Pd3 Sn1 [R-3m] by PET-OMAD-S (machine-learned potential) → unit-cell volume (hexagonal axes, 12 atoms) 188.0 Å³